Simulation summary

* CoFeZr (Imma): the RPA on the volume (on r²SCAN's orbitals) volume by the RPA 14.41 Å³ per atom
* SiTe4Zn2 (I-4): the RPA on the volume (on r²SCAN's orbitals) volume by the RPA 29.32 Å³ per atom
* kurnakovite (MgB3O3(OH)5·5H2O): the RPA on the volume (on r²SCAN's orbitals) volume by the RPA 7.78 Å³ per atom